With SevenNet-l3i5 (machine-learned potential), we obtain for In2GaAlN4 (Cm) a volume of the conventional unit cell of 215.7 Å³ and a number of formula units Z of 2.
With DFT (r2SCAN), we obtain for Ag5Si2S7 (Cc) a volume of the conventional unit cell (56 atoms) of 1200 Å³.